{"formula": "hexagonal Pt2Te", "sg": "P63/mmc", "xc": "SevenNet-l3i5 (machine-learned potential)", "unit cell volume (6 atoms) [Å³]": 120.9}
{"formula": "orthorhombic ordered Hf1.5Ti0.5Ge", "sg": "Fmm2", "xc": "HSE06 hybrid DFT", "unit cell volume (24 atoms) [Å³]": 445.3, "volume per atom [Å³]": 18.55}
{"formula": "rhombohedral sodium lutetium sulfide (NaLuS2)", "sg": "R-3m", "xc": "PET-OMat-S (machine-learned potential)", "unit cell volume (hexagonal axes, Z = 3) [Å³]": 263.4, "volume per atom [Å³]": 21.95}
{"formula": "monoclinic Ti3V2C5", "sg": "C2/m", "xc": "HSEsol", "unit cell volume [Å³]": 184.6, "number of atoms in the cell": 20}
{"formula": "Ba3Lu2In2O9", "sg": "R3", "xc": "r2SCAN meta-GGA", "conventional cell volume (hexagonal axes, Z = 3) [Å³]": 755.0}
{"formula": "monoclinic In6P2As3Sb", "sg": "P2/m", "xc": "PET-MAD-S 1.6 (machine-learned potential)", "unit-cell volume [Å³]": 277.6, "number of formula units Z": 1, "volume per atom [Å³]": 23.13}
{"formula": "wurtzite magnesium selenide", "xc": "LAK", "cell volume V [Å³]": 106.2, "number of formula units Z": 2}
{"formula": "tetragonal HfTaC2", "sg": "P4/nmm", "xc": "DFT (PBE)", "volume of the conventional unit cell (Z = 2) [Å³]": 95.05}
{"formula": "tetragonal silver indium disulfide", "xc": "r2SCAN+rVV10", "cell volume V (Z = 4) [Å³]": 387.8, "volume per atom [Å³]": 24.24}
{"formula": "monoclinic GeSiO4", "sg": "P21", "xc": "MACE-MPA-0 (machine-learned potential)", "cell volume V [Å³]": 190.4, "number of formula units Z": 2, "volume per atom [Å³]": 15.86}
{"formula": "orthorhombic AgInOCl2", "sg": "Pmmn", "xc": "r2SCAN+rVV10", "conventional cell volume (Z = 4) [Å³]": 400.8}
{"formula": "monoclinic Ga2TeS2", "sg": "Cc", "xc": "r2SCAN+rVV10", "unit cell volume (20 atoms) [Å³]": 496.8}
{"formula": "tetragonal stannic sulfide (SnS2)", "sg": "I-42d", "xc": "PBE+D3", "volume of the conventional unit cell [Å³]": 327.6, "number of formula units Z": 4}
{"formula": "trigonal In5GaSe5S", "sg": "P3m1", "xc": "PBE+D3(BJ)", "cell volume (Z = 1) [Å³]": 335.9}
{"formula": "monoclinic Ba5Mg", "sg": "C2/m", "xc": "r2SCAN+D3(BJ)", "volume of the conventional unit cell (12 atoms) [Å³]": 672.7}
{"formula": "monoclinic Cu3Ni4MnV16O48", "sg": "C2", "xc": "HSE06 hybrid DFT", "unit-cell volume [Å³]": 1917, "number of formula units Z": 2, "volume per atom [Å³]": 13.31}